DFT results

Task: estimate the r2SCAN+rVV10 result for a-Si–La–B–O (21.4 at.% Si, 8.6 at.% La, 5.7 at.% B and 64.3 at.% O) (remark: a learned potential made the glass; this method failed its lab check; its conductivities tend to be low).
Answer: Allen-Feldman thermal conductivity (100 K) 0.351 W/(m K), Allen-Feldman thermal conductivity (150 K) 0.464 W/(m K), Allen-Feldman thermal conductivity (200 K) 0.543 W/(m K), Allen-Feldman thermal conductivity (250 K) 0.600 W/(m K), Allen-Feldman thermal conductivity (400 K) 0.703 W/(m K) and Allen-Feldman thermal conductivity (500 K) 0.742 W/(m K)

Q: What does r2SCAN give for AgScSi2O6 (space group C2/c) (at 600 K)?
A: The median free path (heat carriers) is 1.2 nm, the median speed (heat carriers) is 2.3 km/s and the median lifetime (heat carriers) is 0.51 ps.

Q: What does r2SCAN+rVV10 give for C12H8Br2CoN4 (space group Pnnm, No. 58)?
A: The electrons per atom (filled shells, H 1s) is 0.7, the band centre from the valence band top (filled shells, H 1s) is -6.70 eV, the electrons per atom (filled shells, Br 4p) is 5.6 and the band centre from the valence band top (filled shells, Br 4p) is -1.98 eV.

Task: estimate the r2SCAN+rVV10 result for LiMgBrCl2 (space group P21/m).
Answer: mean Bader charge (Li) 0.91 e, mean Bader charge (Mg) 1.73 e, mean Bader charge (Br) -0.87 e and mean Bader charge (Cl) -0.89 e